ordered LiInSe₁.₅Te₀.₅ (C2)
functional: PET-MAD-S 1.6 (machine-learned potential)
cell volume V (16 atoms): 446.0 Å³

Mg₄NbSO₄ (I4/m)
functional: HSE06
cell volume: 225.3 Å³
number of atoms in the cell: 20

Sn₅C₄Ge (I-4m2)
functional: PET-MAD-S 1.6 (machine-learned potential)
cell volume V: 362.5 Å³
number of formula units Z: 2

SrCaInN (Cmcm)
functional: r²SCAN
unit cell volume: 390.3 Å³
number of formula units Z: 4

GaSbSSe3 (P1)
functional: PET-OMat-S+D3(BJ) (machine-learned potential)
cell volume: 160.1 Å³
number of atoms in the cell: 6

TlRh₂O₄ (Pmmn)
functional: r²SCAN
unit cell volume (Z = 4): 416.4 Å³
volume per atom: 14.87 Å³

HfPd (Pm-3m)
functional: PBEsol
cell volume V: 35.21 Å³
number of atoms in the cell: 2

B2 LiAg
functional: WC
unit cell volume: 30.38 Å³
number of formula units Z: 1
volume per atom: 15.19 Å³

Zr₂SiN (P6₃/mmc)
functional: r²SCAN
volume of the unit cell: 123.8 Å³
number of formula units Z: 2
volume per atom: 15.47 Å³

BTe (R-3m)
functional: PET-OMat-S+D3(BJ) (machine-learned potential)
conventional cell volume (hexagonal axes, 12 atoms): 243.4 Å³

Mn₆Ru₂Cu (I4/mmm)
functional: PBE
unit cell volume (18 atoms): 233.6 Å³

Th₂Ru₂SnC (Immm)
functional: r²SCAN
cell volume V: 254.3 Å³
number of atoms in the cell: 12

MgCdSe2 (P1)
functional: PBEsol
cell volume V: 210.9 Å³
number of formula units Z: 2

MoSi₇C₈ (P3m1)
functional: r²SCAN
unit cell volume: 170.3 Å³
number of atoms in the cell: 16
volume per atom: 10.65 Å³

LiCoNbO₄ (P4₁22)
functional: r2SCAN+U
volume of the conventional unit cell (Z = 4): 311.4 Å³

Ta₃Pd₄ (P4/mmm)
functional: r²SCAN
volume of the conventional unit cell: 225.7 Å³
number of atoms in the cell: 14
volume per atom: 16.12 Å³

NaTlO (Pmmn)
functional: r²SCAN
volume of the conventional unit cell (Z = 2): 121.0 Å³

wurtzite cobalt(II) oxide
functional: r2SCAN+U
cell volume V (Z = 2): 47.76 Å³

Zr2S3Se (P-6m2)
functional: PBE+D3(BJ)
unit cell volume: 267.4 Å³
number of atoms in the cell: 12
volume per atom: 22.28 Å³

Rb₂K₂Ag₂AsP (Pm)
functional: PBEsol+D3
volume of the conventional unit cell: 229.2 Å³
number of formula units Z: 1

CuGa₃As₂Se₂ (P-4m2)
functional: r2SCANh
cell volume V (Z = 1): 177.6 Å³

ReSTe (R3m)
functional: rev-vdW-DF2
cell volume (hexagonal axes): 190.7 Å³
number of formula units Z: 3

Mn₇Ge (I4mm)
functional: r²SCAN
conventional cell volume: 225.1 Å³
number of formula units Z: 2

Ba₂YAuO₆ (Fm-3m)
functional: PBEsol
volume of the unit cell (40 atoms): 578.2 Å³
volume per atom: 14.45 Å³